First-principles data

Task: estimate the r²SCAN result for Ca11(CN2)2N6 [P4_2/mnm] (at 300 K).
Answer: lattice contribution to the thermal conductivity 1.9 W/mK, κ_lat without phonon-isotope scattering 2.0 W/mK, phonon thermal conductivity for a grain size of 100 nm 1.8 W/mK, phonon thermal diffusivity 0.95 mm²/s, constant-volume volumetric heat capacity ρc_v 2.03 MJ/(m³ K) and anharmonic phonon line width in % of frequency (heat-capacity-weighted average) 5.7

Task: estimate the sX-LDA result for BaMgYTaO6 [F-43m].
Answer: computed minimum direct band gap 4.316 eV

Q: What does r2SCAN+rVV10 give for GaSe2 [P1]?
A: The distance to the convex hull is 82 meV per atom, the atomisation energy per atom is 3.31 eV per atom and the crystallographic density Dx is 5.08 g cm⁻³.

Task: estimate the r²SCAN result for TiPt9Cu2 [P4/mmm].
Answer: single-crystal elastic constant C11 329 GPa, single-crystal elastic constant C12 205 GPa, single-crystal elastic constant C13 206 GPa, single-crystal elastic constant C33 329 GPa, single-crystal elastic constant C44 100 GPa and single-crystal elastic constant C66 107 GPa

Task: estimate the r²SCAN result for BaGa2Sn2 [I4/mmm].
Answer: barium 5p occupation number per atom 6.0, barium 5p band centre (filled states only, Fermi level at zero) -14.51 eV, gallium 4s occupation number per atom 1.4, gallium 4s band centre (filled states only, Fermi level at zero) -5.96 eV, gallium 4p occupation number per atom 2.2 and gallium 4p band centre (filled states only, Fermi level at zero) -3.41 eV

Q: What does TASK give for BaMg2P2O8 [P-3] (-3% biaxial strain in the (0001) plane)?
A: The computed bandgap energy is 8.1 eV.

Q: What does r²SCAN give for CsNi(CN)2Cl [I4/mmm]?
A: The distance to the convex hull is 149 meV per atom, the atomisation energy per atom is 4.99 eV per atom and the crystallographic density Dx is 3.32 g cm⁻³.

Q: What does r²SCAN give for Cu3Au12Al [P4/mmm]?
A: The N_3d(EF) of Cu in states/(eV·Cu atom) is 0.075, the N_5d(EF) of Au in states/(eV·Au atom) is 0.11 and the N_3p(EF) of Al in states/(eV·Al atom) is 0.48.